rhombohedral Cd5S2Se2Te (R3m, no. 160)
functional: GGA-PBE
volume of the conventional unit cell (hexagonal axes): 887.0 Å³
number of atoms in the cell: 30

Ca3MgW4O16 (C2)
functional: MACE-MPA-0 (machine-learned potential)
volume of the conventional unit cell (Z = 2): 629.3 Å³

La2Cu6P3 (P-62m)
functional: r²SCAN
volume of the conventional unit cell (11 atoms): 180.6 Å³

cubic Dy2O3 (dysprosium oxide) (Ia-3, no. 206)
functional: revTPSS
volume of the conventional unit cell: 1194 Å³
number of formula units Z: 16
volume per atom: 14.93 Å³

Y2AlSi2 (Immm)
functional: OFR2
volume of the conventional unit cell: 200.4 Å³
number of formula units Z: 2

Li2NiAl3 (P-3m1)
functional: r²SCAN
volume of the conventional unit cell: 77.94 Å³
number of atoms in the cell: 6

In2AlAsSb2 (P3m1)
functional: LDA
volume of the conventional unit cell (6 atoms): 177.2 Å³

alpha-zirconium
functional: PET-OMAD-S (machine-learned potential)
volume of the conventional unit cell (2 atoms): 44.91 Å³

trigonal GaSiAsTe (P3m1, no. 156)
functional: r2SCAN+rVV10
volume of the conventional unit cell: 105.3 Å³
number of formula units Z: 1

trigonal CdHgSeTe (P3m1, no. 156)
functional: GGA-PBEsol
volume of the conventional unit cell: 125.6 Å³
number of formula units Z: 1
volume per atom: 31.39 Å³

orthorhombic iron gallium nitride Fe2Ga3N5 (Cmc21, no. 36)
functional: r²SCAN
volume of the conventional unit cell: 456.8 Å³
number of atoms in the cell: 40

rhombohedral Nd3Pd3Bi4 intermetallic (R3, no. 146)
functional: r²SCAN
volume of the conventional unit cell (hexagonal axes): 1645 Å³
number of atoms in the cell: 60
volume per atom: 27.42 Å³

rhombohedral magnesium vanadium boride Mg2VB4 (R-3m, no. 166)
functional: r²SCAN
volume of the conventional unit cell (hexagonal axes): 218.8 Å³
number of atoms in the cell: 21

cubic V3Au intermetallic (Pm-3m, no. 221)
functional: r²SCAN
volume of the conventional unit cell (Z = 1): 57.08 Å³
volume per atom: 14.27 Å³

tetragonal aluminum gallium phosphide AlGaP2 (P-4m2, no. 115)
functional: MACE-MPA-0+D3(BJ) (machine-learned potential)
volume of the conventional unit cell: 80.88 Å³
number of atoms in the cell: 4

monoclinic AlMo intermetallic (C2/m, no. 12)
functional: r²SCAN
volume of the conventional unit cell: 182.5 Å³
number of atoms in the cell: 12
volume per atom: 15.21 Å³

rhombohedral InSbSeTe2 (R-3m, no. 166)
functional: r2SCAN+D3(BJ)
volume of the conventional unit cell (hexagonal axes): 907.3 Å³
number of atoms in the cell: 30

trigonal tantalum zinc nitride Ta2Zn4N (P3, no. 143)
functional: r²SCAN
volume of the conventional unit cell: 870.0 Å³
number of atoms in the cell: 63

orthorhombic Y4Te5Se3 (Fmm2, no. 42)
functional: r²SCAN
volume of the conventional unit cell: 1291 Å³
number of formula units Z: 4
volume per atom: 26.89 Å³

tetragonal zirconium titanium copper silicide ZrTiCu2Si4 (P4mm, no. 99)
functional: PET-OMAD-S (machine-learned potential)
volume of the conventional unit cell: 113.7 Å³
number of atoms in the cell: 8
volume per atom: 14.21 Å³

Pt2Ag5 (C2/m)
functional: GGA-PBEsol
volume of the conventional unit cell: 224.9 Å³
number of formula units Z: 2
volume per atom: 16.07 Å³

orthorhombic Na2Te2O7 (Imma, no. 74)
functional: r2SCAN+rVV10
volume of the conventional unit cell (44 atoms): 542.1 Å³

monoclinic TiTaAl6 intermetallic (C2/m, no. 12)
functional: r²SCAN
volume of the conventional unit cell (16 atoms): 249.9 Å³

tetragonal CoNiAl2 intermetallic (P4/mmm, no. 123)
functional: SevenNet-0 (machine-learned potential)
volume of the conventional unit cell: 47.37 Å³
number of formula units Z: 1
volume per atom: 11.84 Å³

barite-type strontium sulfate
functional: LDA
volume of the conventional unit cell: 289.7 Å³
number of formula units Z: 4

CaZnSi (I41md)
functional: HISS
volume of the conventional unit cell (12 atoms): 257.5 Å³
volume per atom: 21.46 Å³

orthorhombic silver chromium oxide Ag3CrO4 (Amm2, no. 38)
functional: r2SCAN+U
volume of the conventional unit cell: 470.4 Å³
number of formula units Z: 4

orthorhombic Na8CaPd intermetallic (Cmcm, no. 63)
functional: r²SCAN
volume of the conventional unit cell: 1387 Å³
number of atoms in the cell: 40
volume per atom: 34.68 Å³

tetragonal NdZnAsO (P4/nmm, no. 129)
functional: r²SCAN
volume of the conventional unit cell (Z = 2): 145.4 Å³

trigonal Ge2P2Te5 (P-3m1, no. 164)
functional: LDA
volume of the conventional unit cell: 221.2 Å³
number of atoms in the cell: 9

rhombohedral lithium tantalum niobium oxide Li4TaNb3O12 (R3, no. 146)
functional: r²SCAN
volume of the conventional unit cell (hexagonal axes, 60 atoms): 633.6 Å³
volume per atom: 10.56 Å³

Cu3Au-type NbIr3
functional: GGA-PBE
volume of the conventional unit cell (4 atoms): 60.29 Å³